formula  space group  method  remark  result
Ge2H2Na2O8Sn  P-1, no. 2  r²SCAN  -  elastic tensor component C44 43.9 GPa; elastic tensor component C55 28.8 GPa; elastic tensor component C66 36.5 GPa; elastic tensor component C14 3.7 GPa; elastic tensor component C15 1.2 GPa; elastic tensor component C16 10.8 GPa
Gd3La13O24  C2, no. 5  r²SCAN  -  shortest Gd–O bond length 2.30 Å; shortest La–O bond length 2.40 Å
CN4Ti5  R-3m, no. 166  r²SCAN  -  superconducting gap Δ 1.3 meV; relative variation of the superconducting energy gap Δ 40 %; superconducting London penetration depth 39 nm; coherence length in the superconducting state 65 nm; phonon-enhanced Sommerfeld coefficient 15 mJ/(K² mol of formula units); N(EF) for both spins 0.38 per eV per atom
B4Mo2Nb  Immm, no. 71  r²SCAN  -  maximum ρλ over the transport axes 11.1 ×10⁻¹⁶ Ω m²
dolomite-type C2CdMgO6  R-3, no. 148  r2SCAN shifted to the HSE06 gap  -  ordinary index no at 589 nm (E ⊥ c) 1.78; refractive index along the c axis at 589 nm 1.58
BaSr2Y2Cu2PtO10  Cm  r²SCAN  -  pressure coefficient of the band gap dE_g/dP -0.1 meV/GPa; calculated ∂Eg/∂(ln V) 0.01 eV; calculated aV (lowest direct gap) 0.60 eV; volume scaling exponent of the magnetic moment 0.05; inverse volume compressibility 110 GPa
MgZn5Se4Te2  P31m  SevenNet-l3i5 (machine-learned potential)  -  average volume per atom 26.3 Å^3/atom
Au2In  Cmcm, no. 63  HSE06  without LO-TO splitting  highest optical phonon frequency at Γ 139 cm⁻¹